## monoclinic Ti₅ZrN₅ [Cm]
DFT-r2SCAN results
cell volume (22 atoms): 238.3 Å³

## tetragonal NiCo₂Ta [P4/mmm]
DFT-r2SCAN results
cell volume: 47.35 Å³
number of atoms in the cell: 4
volume per atom: 11.84 Å³

## hexagonal GaSc₃O [P6₃/mmc]
SOGGA results
cell volume: 161.3 Å³
number of atoms in the cell: 10
volume per atom: 16.13 Å³

## triclinic SnTiSiO₆ [P1]
DFT-PBEsol results
cell volume: 131.9 Å³
number of formula units Z: 1

## SnZnTeSe [R3m]
SevenNet-0 (machine-learned potential) results
cell volume (hexagonal axes): 683.2 Å³
number of atoms in the cell: 24

## orthorhombic In₂Te [Cmcm]
DFT-HSE06 results
cell volume (12 atoms): 373.3 Å³

## hexagonal Ag₂Hf [P6/mmm]
DFT-PBEsol results
cell volume: 53.41 Å³
number of formula units Z: 1

## trigonal AlGa₅As₆ [P3m1]
DFT-PBEsol results
cell volume: 272.8 Å³
number of formula units Z: 1